Computed values

We ran r²SCAN (on a learned potential's structures, which DFT didn't relax again where its forces were small, with any size correction from that potential's own relaxations) on 6H-BaTcO3 and found that its diffusion barrier of interstitial copper along the most favourable path is 2.06 eV.